First-principles data

We ran a photovoltaic cell's simulation (drift-diffusion, with HSE06's gap and AMSET on r2SCAN's bands) on orthorhombic LiBaSr2Sc2GaAs2O5 in Imma, No. 74 and found that its PCE under solar illumination is 6.3 %, its fill factor under solar illumination is 81 %, its short-circuit responsivity under the solar spectrum is 61 mA/W and its PV cell open circuit voltage under solar irradiation is 1.27 V.

We ran a photovoltaic cell's simulation (drift-diffusion, with HSE06's gap and AMSET on r2SCAN's bands) on tetragonal ordered In0.375Ga0.125Al0.5As in P-42m, No. 111 (light: sun, lifetime: 1, gap: HSE06, bands: semilocal) and found that its PCE under solar illumination is 19.5 %, its PV cell open circuit voltage under solar irradiation is 0.87 V, its short-circuit responsivity under the solar spectrum is 279 mA/W and its fill factor under solar illumination is 80 %.